Calculated properties

Calculations on InAlB2Sb4 (Pmm2) with PBEsol yield a calculated band gap of 0.0 eV.

Calculations on YMgNiPd (F-43m) with r2SCAN yield a states at the Fermi level of 0.60 per eV per atom.